KSbTeO6 in P312, No. 149 / DFT (r2SCAN) / hole eff. mass (ab plane): 8.0 mₑ / mh* along c: 19 mₑ
VF4 in Pmna, No. 53 / r2SCAN+U+rVV10 / hole effective mass along [100]: 3.8 mₑ / mh* along c: 46 mₑ
C7H7AgO3S in P2_1/c, No. 14 / r2SCAN+rVV10 / mh* (∥ b): 4.5 mₑ / mh* along c: 5.5 mₑ
CdRbBr2F in P2_1/m, No. 11 / r2SCAN+rVV10 / mh* (∥ b): 2.0 mₑ / mh* along c: 9.5 mₑ